LuNiSn4 (Cmmm) by DFT (r2SCAN) → total magnetic moment per formula unit 0.00 μB
Ba2O6SnTi (R-3m) by DFT (r2SCAN) → total magnetic moment per formula unit 0.00 μB
Sc2Mn2Si2C (C2/m) by DFT (r2SCAN) → total magnetic moment per formula unit 0.00 μB
BaCu2EuF2Se2 (P4mm) by DFT (r2SCAN) → total magnetic moment per formula unit 7.00 μB
half-Heusler CoSnTi by hybrid DFT (HSE06) → total magnetic moment per formula unit 0.94 μB
B2CeIr2 (Fddd) by DFT (r2SCAN) → total magnetic moment per formula unit 1.12 μB
CuGaInO4 (R3m) by rVV10 → total magnetic moment per formula unit 1.02 μB
Ca2PtGeP4 (C2/c) by DFT (r2SCAN) → total magnetic moment per formula unit 0.00 μB